First-principles data

Formula  Symmetry  Functional  Cell volume (6 atoms) [Å³]  Volume per atom [Å³]
CsRb2At3  P-3m1, trigonal  optB88-vdW  335.6  55.93